Computed values

Na2LiRhH6 in P-3m1 | PBEsol+DMFT | maximum PM-phase persistent d-shell moment 0.028 μB | max. instantaneous d moment 1.040 μB
A15 V3Ge | PBEsol+DMFT | maximum PM-phase persistent d-shell moment 0.317 μB | max. instantaneous d moment 1.887 μB | effective mass enhancement 1.324